HSE06 gives the Si-Zn pair (SiGa–ZnGa) in InGaZnO<sub>4</sub> (space group P2/m) (alloy with ordered site occupancy) a binding energy (positive if they attract) (Fermi level at the valence band's top) of 0.20 eV, a binding energy (positive if they attract) (Fermi level at mid-gap) of 0.57 eV, a binding energy (positive if they attract) (Fermi level at the conduction band's bottom) of 0.57 eV and a binding energy (positive if they attract) (between neutral defects) of 2.94 eV.